First-principles data

Formula	Symmetry	Method	Result
C2 Ge1 Ta4	Cmcm	r²SCAN	average net Bader charge per Ta atom 1.36 e; average net Bader charge per Ge atom -1.38 e; average net Bader charge per C atom -2.02 e
intermetallic LaIrCuZn	R3m	r²SCAN	average net Bader charge per La atom 1.51 e; average net Bader charge per Ir atom -1.39 e; average net Bader charge per Cu atom -0.29 e; average net Bader charge per Zn atom 0.18 e
intermetallic Mn₂Fe₃	C2/c	r²SCAN	average net Bader charge per Mn atom 0.21 e; average net Bader charge per Fe atom -0.14 e
CuScSe2	P2/m	r²SCAN	average net Bader charge per Cu atom 0.42 e; average net Bader charge per Sc atom 1.77 e; average net Bader charge per Se atom -1.10 e
Br1 Cd1 Cl2 Tl1	Cmcm	r2SCAN+rVV10	average net Bader charge per Tl atom 0.75 e; average net Bader charge per Cd atom 1.14 e; average net Bader charge per Br atom -0.61 e; average net Bader charge per Cl atom -0.64 e
Fr2AgInF6	Fm-3m	r²SCAN	average net Bader charge per Fr atom 0.94 e; average net Bader charge per Ag atom 0.81 e; average net Bader charge per In atom 2.16 e; average net Bader charge per F atom -0.81 e
intermetallic Hf₄NiCu	P4/mmm	r²SCAN	average net Bader charge per Hf atom 0.74 e; average net Bader charge per Ni atom -1.39 e; average net Bader charge per Cu atom -1.19 e
intermetallic ScNi₂Ag	P4/mmm	r²SCAN	average net Bader charge per Sc atom 1.55 e; average net Bader charge per Ni atom -0.50 e; average net Bader charge per Ag atom -0.56 e
As1 La4 N2 Te2	C2/m	r2SCAN+rVV10	average net Bader charge per La atom 1.76 e; average net Bader charge per As atom -1.31 e; average net Bader charge per N atom -1.66 e; average net Bader charge per Te atom -1.22 e
Sc5ZrIr6	Immm	r²SCAN	average net Bader charge per Sc atom 1.64 e; average net Bader charge per Zr atom 1.78 e; average net Bader charge per Ir atom -1.66 e
yttrium tin telluride (Y₂SnTe)	R3̄m	r2SCAN+rVV10	average net Bader charge per Y atom 1.69 e; average net Bader charge per Sn atom -1.95 e; average net Bader charge per Te atom -1.43 e
gallium osmium oxide (GaOsO₄)	I4₁md	r²SCAN	average net Bader charge per Ga atom 2.05 e; average net Bader charge per Os atom 2.41 e; average net Bader charge per O atom -1.12 e
LaPdGeSi2	I4mm	r²SCAN	average net Bader charge per La atom 1.57 e; average net Bader charge per Pd atom -1.11 e; average net Bader charge per Ge atom -0.53 e; average net Bader charge per Si atom 0.04 e
iron indium chromium fluoride (FeInCrF₆)	C2	r2SCAN+U	average net Bader charge per Fe atom 1.60 e; average net Bader charge per In atom 1.00 e; average net Bader charge per Cr atom 2.04 e; average net Bader charge per F atom -0.77 e
intermetallic Sc₂Mn₃	Cmce	r²SCAN	average net Bader charge per Sc atom 1.42 e; average net Bader charge per Mn atom -0.94 e
I3 Nb1 Te1	P2/c	r2SCAN+rVV10	average net Bader charge per Nb atom 1.42 e; average net Bader charge per Te atom -0.12 e; average net Bader charge per I atom -0.43 e